Zn2AsBr (Pna21, orthorhombic) by r2SCAN+rVV10 => unit cell volume 391.7 Å³, number of atoms in the cell 16
UBi2O6 (P-3m1) by CHGNet 0.3.0 (machine-learned potential) => unit-cell volume (Z = 1) 128.1 Å³